DFT results

| crystal | space group | experiment | theory | remark | static dielectric constant |
|---|---|---|---|---|---|
| Ta$_3$SBr$_7$ | Cm, No. 8 | - | r2SCAN and r2SCAN+rVV10 | - | 7.4 |
| perovskite neodymium scandium oxide | - | static permittivity 27 (polycrystal, 298 K) | DFT-PBE | - | 27.5 |
| SbAsSe$_3$ | Pnma, No. 62 | - | r2SCAN and r2SCAN+rVV10 | - | 88.3 |
| olivine-type Ca$_2$SiSe$_4$ | - | - | DFT-HSE06 | - | 8.1 |
| GeSiAsP | P3m1 | - | r2SCAN and r2SCAN+rVV10 | - | 10.5 |
| K$_2$CaH$_4$ | I4/mmm, No. 139 | - | DFT-PBEsol | - | 15.1 |
| Hg$_2$SiSe$_4$ | I$\bar{4}$2m, No. 121 | - | DFT-PBEsol | doubtful | 17.1 |
| Sb8Se9S3 | P-1 | - | r2SCAN and r2SCAN+rVV10 | - | 64.6 |